The (10-12) surface of Th5Bi3 (P63/mcm) was studied in r2SCAN+rVV10, where its surface energy σ equals 1.1 J m-2.

tetragonal VZrBa₂O₆ (I4/mmm) was studied in r2SCAN+U, where its incompressibility equals 166 GPa.

monoclinic Bi₃Se₅O₁₄F (P2₁) was studied in r²SCAN, where its fluorine electric field gradient (V_zz) equals 9.68 ×10²¹ V/m² and its asymmetry parameter of the electric field gradient at F equals 0.26.

Within r2SCAN+rVV10, monoclinic ZnBi₂O₄ (C2/m) is found to have a conduction-band effective mass of 0.52 m_0.